First-principles data

* SmYbS3 (Cmcm): r²SCAN shifted to the HSE06 gap (remark: 4f levels left out) calculated absorption onset energy minus bandgap 0.14 eV, photon energy at which the direct absorption coefficient reaches 10 μm⁻¹ 1.93 eV, α at 589 nm (direct transitions only) 66 per μm, maximum theoretical PV efficiency for a 0.5-micrometer-thick absorber (direct absorption only) 24.9 %
* FeTi4Te8 (C2/m): r²SCAN+rVV10 Ti–Te nearest-neighbor distance 2.73 angstrom, Fe–Te nearest-neighbor distance 2.74 angstrom
* BaBiO2Cl (Cmcm), at 300 K: r²SCAN lattice thermal conductivity along the a axis within a single 100 nm grain 2.6 W m-1 K-1, b-axis lattice thermal conductivity of a single 100 nm grain 0.82 W m-1 K-1, lattice contribution to the thermal conductivity along c within one grain of size 100 nm 5.1 W m-1 K-1
* LiH3As2O7 (C2/m): r²SCAN + SOC spin splitting of the valence band 0.00 meV, linear-in-k valence-band spin-splitting parameter 0.00 eV Å, conduction band spin-splitting energy 0.00 meV, spin-splitting parameter α of the conduction band 0.00 eV Å
* CoPdTeO6 (P-31c): r²SCAN+U average volume of cobalt atoms by Bader partitioning 9.5 Å³, average volume of palladium atoms by Bader partitioning 10.8 Å³, average volume of tellurium atoms by Bader partitioning 8.6 Å³, average volume of oxygen atoms by Bader partitioning 11.9 Å³
* Mo(110) on a NaCl(110) substrate: r²SCAN+rVV10 with HSE06 band edges ΦBn 1.79 eV
* Bi2Te3 (R-3c): r²SCAN+D4 (remark: doubtful) static k value 98; vs observed: Bi2Te3 (R-3m): static permittivity = 360 (in the basal plane, 298 K, from oscillator fit, free-carrier term separated, infrared reflectance)
* K4CeAc3S8 (R-3m): r²SCAN+rVV10 Ce–S nearest-neighbor distance 2.91 angstrom, Ac–S nearest-neighbor distance 2.99 angstrom, K–S nearest-neighbor distance 3.24 angstrom
* NiNb (P21/m): BEEF-vdW lowest zone-centre optic mode frequency (negative when imaginary) 94.64 1/cm
* I-42d CuInS2(110) with a P3121 Se(10-10) overlayer, fit 2: r²SCAN+rVV10 interfacial work of separation 0.309 J/m^2, smallest cross-interface atomic separation 2.38 angstrom, interfacial dipole shift -0.102 eV
* P63/mmc Pt2Si3(0001) on P21/m MoTe2(001): r²SCAN+rVV10 interfacial work of separation 0.91 J/m^2, smallest cross-interface atomic separation 2.67 angstrom, ΔΦ (Pt2Si3 relative to MoTe2) -0.13 eV
* orthorhombic Mn2B: r²SCAN Mn 3d PDOS per atom integrated over occupied states 5.8, centre of gravity of the occupied Mn 3d states with respect to the Fermi energy -2.80 eV, B 2p PDOS per atom integrated over occupied states 2.7, centre of gravity of the occupied B 2p states with respect to the Fermi energy -4.91 eV